DFT results

1. A-type Eu2O3 (space group P-3m1): DFT (r2SCAN) unit cell volume 71.70 Å³, number of formula units Z 1
2. CoAl5 (space group P2/m): DFT (PBEsol) volume of the unit cell (Z = 1) 86.02 Å³
3. MoAgZn2 (space group P4/mmm): PET-OMat-S (machine-learned potential) volume of the conventional unit cell (4 atoms) 61.73 Å³
4. CuBi3O6 (space group P2/m): DFT (r2SCAN) volume of the unit cell 146.0 Å³, number of formula units Z 1
5. Zn4Mg2S5Te (space group P3): DFT (r2SCAN) cell volume V (12 atoms) 263.5 Å³
6. Se (space group P3121): PBE+D3(BJ) cell volume V 73.30 Å³, number of atoms in the cell 3
7. In3AuYb3Ge2 (space group P-62m): DFT (PBEsol) unit-cell volume (Z = 1) 199.3 Å³
8. Cu3Zn4 (space group I4/mmm): hybrid DFT (HSE06) (remark: doubtful: it relaxed to a cell whose proportions differ from the given one's by over 8%) volume of the conventional unit cell (14 atoms) 187.0 Å³, volume per atom 13.35 Å³